DFT results

crystal  space group  system  functional  remark  result
Na3ScF6  P21/c  F vacancy, site 4e at 0.15 0.18 0.45  r2SCAN with HSE06 band edges  -  ZPL (h⁺ capture at q = 0) 7.36 eV; lattice relaxation energy for hole capture by the 0 charge state 2.18 eV; average phonon energy for hole capture in charge state 0 43 meV; lower bound on the HR factor for hole capture at charge 0 50.6; classical nonradiative hole-trapping barrier (defect charge 0 before capture) 3.09 eV; free-to-bound emission peak (radiative hole capture, initial q = 0) 5.19 eV
orthorhombic As2 Ge1 K2  Ibam, No. 72  Ge self-interstitial  r2SCAN+rVV10 with HSE06 band edges  -  ZPL of the conduction-band-to-defect transition (initial charge state +1) 0.91 eV; structural relaxation energy after a defect of charge +1 captures an electron 0.22 eV; photoluminescence peak energy for radiative recombination of a conduction-band electron with the defect in charge state +1 0.69 eV; FWHM at 300 K of the luminescence from electron capture by a centre of charge +1 0.26 eV
orthorhombic Ba1 Ca1 O2  Pnma, No. 62  Ca-site Ce  r2SCAN with HSE06 band edges  further charges may be stable  ZPL (h⁺ capture at q = +1) 2.43 eV
orthorhombic In2 Se4 Sr1  Fddd, No. 70  Se self-interstitial  r2SCAN+rVV10 with HSE06 band edges  further charges may be stable  ZPL (h⁺ capture at q = -2) 1.52 eV; lattice relaxation energy for hole capture by the -2 charge state 0.63 eV; average phonon energy for hole capture in charge state -2 10 meV; lower bound on the HR factor for hole capture at charge -2 61.7; classical nonradiative hole-trapping barrier (defect charge -2 before capture) 0.32 eV; free-to-bound emission peak (radiative hole capture, initial q = -2) 0.89 eV
monoclinic In1 Na3 Se6 Tm2  C2/m, No. 12  In-site Mn  r2SCAN+rVV10 with HSE06 band edges  -  ZPL of the conduction-band-to-defect transition (initial charge state 0) 1.31 eV; structural relaxation energy after a defect of charge 0 captures an electron 0.53 eV; mean phonon energy E_ph for capture of an electron by the 0 charge state 19 meV; lower-bound Huang-Rhys factor for capture of an electron by the defect with charge 0 28.2; classical nonradiative multiphonon (NMP) barrier for electron capture in charge state 0 0.29 eV; photoluminescence peak energy for radiative recombination of a conduction-band electron with the defect in charge state 0 0.79 eV
HgCdO2  C2/m  interstitial Hg  r2SCAN with HSE06 band edges  further charges may be stable; The perfect crystal gains by a distortion that a defect or a carrier set off in another calculation, so it is probably unstable at 0 K, and these numbers are for the undistorted form  ZPL (h⁺ capture at q = +1) 1.18 eV; lattice relaxation energy for hole capture by the +1 charge state 0.80 eV; average phonon energy for hole capture in charge state +1 19 meV; classical nonradiative hole-trapping barrier (defect charge +1 before capture) 0.05 eV
α-V2O5  Pmmn  interstitial H  HSE06  -  ZPL (h⁺ capture at q = 0) 2.39 eV; lattice relaxation energy for hole capture by the 0 charge state 0.89 eV; average phonon energy for hole capture in charge state 0 88 meV; lower bound on the HR factor for hole capture at charge 0 10.1; classical nonradiative hole-trapping barrier (defect charge 0 before capture) 0.63 eV; free-to-bound emission peak (radiative hole capture, initial q = 0) 1.50 eV
monoclinic Ba3 F3 N1  P2₁/m, No. 11  N-site C  r2SCAN with HSE06 band edges  -  ZPL (h⁺ capture at q = -1) 1.68 eV; lattice relaxation energy for hole capture by the -1 charge state 0.67 eV; average phonon energy for hole capture in charge state -1 30 meV; lower bound on the HR factor for hole capture at charge -1 22.4; classical nonradiative hole-trapping barrier (defect charge -1 before capture) 0.38 eV; free-to-bound emission peak (radiative hole capture, initial q = -1) 1.01 eV
trigonal Mg2 N2 Sr1  P3̄m1, No. 164  N monovacancy  r2SCAN with HSE06 band edges  further charges may be stable  ZPL of the conduction-band-to-defect transition (initial charge state +2) 1.80 eV; structural relaxation energy after a defect of charge +2 captures an electron 0.60 eV; mean phonon energy E_ph for capture of an electron by the +2 charge state 48 meV; lower-bound Huang-Rhys factor for capture of an electron by the defect with charge +2 12.6; classical nonradiative multiphonon (NMP) barrier for electron capture in charge state +2 0.60 eV; photoluminescence peak energy for radiative recombination of a conduction-band electron with the defect in charge state +2 1.20 eV
hexagonal Mo1 S4 W1  P6̄m2, No. 187  W-site Co  r2SCAN+rVV10 with HSE06 band edges  -  ZPL (h⁺ capture at q = -1) 0.85 eV; lattice relaxation energy for hole capture by the -1 charge state 0.06 eV; free-to-bound emission peak (radiative hole capture, initial q = -1) 0.79 eV; FWHM at 300 K of the luminescence from hole capture by a centre of charge -1 0.13 eV
antifluorite Ca₂Ge  -  H interstitial defect  r2SCAN with HSE06 band edges  further charges may be stable  ZPL (h⁺ capture at q = -1) 0.83 eV; lattice relaxation energy for hole capture by the -1 charge state 0.48 eV
orthorhombic Be1 Hg2 Te3  Cmc2₁, No. 36  Hg antisite on the Te site, site 4a at 0 0.37 0.84  r2SCAN+rVV10 with HSE06 band edges  further charges may be stable  ZPL of the conduction-band-to-defect transition (initial charge state +2) 0.63 eV; structural relaxation energy after a defect of charge +2 captures an electron 0.58 eV; mean phonon energy E_ph for capture of an electron by the +2 charge state 15 meV; lower-bound Huang-Rhys factor for capture of an electron by the defect with charge +2 38.5; classical nonradiative multiphonon (NMP) barrier for electron capture in charge state +2 0.00 eV
alpha-GaN  -  Ga-site Mn  HSE06  -  ZPL (h⁺ capture at q = -1) 1.61 eV; lattice relaxation energy for hole capture by the -1 charge state 0.57 eV; average phonon energy for hole capture in charge state -1 67 meV; lower bound on the HR factor for hole capture at charge -1 8.5; classical nonradiative hole-trapping barrier (defect charge -1 before capture) 0.48 eV; free-to-bound emission peak (radiative hole capture, initial q = -1) 1.04 eV
trigonal F1 Rh1 S1  P3m1, No. 156  S-site P  r2SCAN+rVV10 with HSE06 band edges  -  ZPL (h⁺ capture at q = -1) 1.07 eV; lattice relaxation energy for hole capture by the -1 charge state 0.37 eV; average phonon energy for hole capture in charge state -1 28 meV; lower bound on the HR factor for hole capture at charge -1 13.5; classical nonradiative hole-trapping barrier (defect charge -1 before capture) 0.33 eV; free-to-bound emission peak (radiative hole capture, initial q = -1) 0.70 eV
PdSO4  C2/c  C on O's site, site 8f at 0.17 0.06 0.79  r2SCAN with HSE06 band edges  further charges may be stable  ZPL of the conduction-band-to-defect transition (initial charge state +1) 2.23 eV; structural relaxation energy after a defect of charge +1 captures an electron 0.54 eV; mean phonon energy E_ph for capture of an electron by the +1 charge state 74 meV; lower-bound Huang-Rhys factor for capture of an electron by the defect with charge +1 7.2; classical nonradiative multiphonon (NMP) barrier for electron capture in charge state +1 1.33 eV; photoluminescence peak energy for radiative recombination of a conduction-band electron with the defect in charge state +1 1.69 eV
tetragonal Al1 B1 Cu2 Se4  I4̄, No. 82  Al-site Si  r2SCAN with HSE06 band edges  -  ZPL (h⁺ capture at q = -1) 1.48 eV; lattice relaxation energy for hole capture by the -1 charge state 0.35 eV; free-to-bound emission peak (radiative hole capture, initial q = -1) 1.13 eV; FWHM at 300 K of the luminescence from hole capture by a centre of charge -1 0.33 eV